DFT results

Compound, Space group, Theory, Remark, Result
In2EuAs2, "P63/mmc, hexagonal", PBE+U, -, magnetic moment 7.0 μB per formula unit
RhTe2, "Pa-3, cubic", DFT-PBE, -, magnetic moment 0.00 μB per formula unit
AgBSe2, "I-42d, tetragonal", r2SCAN+rVV10, -, net magnetisation per formula unit 0.00 μ_B
FeNi, "Pm-3m, cubic", PW91, -, magnetic moment 3.48 μB/formula unit
MgV47N24, Cm, DFT-r2SCAN, -, total magnetic moment 0.00 μB/formula unit
Co2Pd3CrO6, "C2/m, monoclinic", DFT-PBEsol, another spin order may be lower, magnetic moment 2.95 μB/formula unit
Cu2CeSi2, "I4/mmm, tetragonal", HSE06+D3, in its own antiferromagnetic order, net magnetic moment 0.00 μB per formula unit
Al6PtMo, "P4/nmm, tetragonal", DFT-r2SCAN, -, magnetic moment 0.00 μB/formula unit
Fe2P-type Pd2Ge, -, PBE+D3, -, magnetic moment 0.00 μB per formula unit
orthorhombic NiSi, "Pnma, orthorhombic", revTPSS, -, total spin moment 0.00 μB/formula unit
CaGeO6H6, "R3, rhombohedral", r2SCAN+rVV10, -, magnetic moment 0.00 μB/formula unit
Hf3P, "P42/n, tetragonal", DFT-r2SCAN, -, total magnetic moment per formula unit 0.00 μB
Lu31YO64, "Cm, monoclinic", DFT-r2SCAN, -, magnetic moment 0.00 μB per formula unit
CoSiN2, "Pna21, orthorhombic", DFT-r2SCAN, -, total spin moment 0.00 μB per formula unit
Th2S3-type Ti2O3, "Pnma, orthorhombic", DFT-PBE, -, net magnetic moment 0.00 μB per formula unit
Bi3YO6, "Pa-3, cubic", DFT-r2SCAN, -, magnetic moment per formula unit 0.00 μB